Simulation summary

A nitrogen interstitial in Pt3Ge4 in R-3m, No. 166 was studied in r²SCAN, where its volume change on inserting one N atom equals 14.2 Å^3 and its change in total magnetic moment of the cell on adding one N atom equals 0.00 Bohr magnetons.